AM05 run on chalcopyrite GaCuS₂ finished: unit-cell volume = 294.1 Å³, number of atoms in the cell = 16
r2SCAN run on La3ScO6 in R-3 finished: unit cell volume (hexagonal axes) = 991.2 Å³, number of formula units Z = 6